We ran r2SCAN on tetragonal Rb2TlSbO4 (I-4, #82) and found that its hole mass (in the ab plane) is 4.6 m_e and its hole mass (along c) is 3.8 m_e.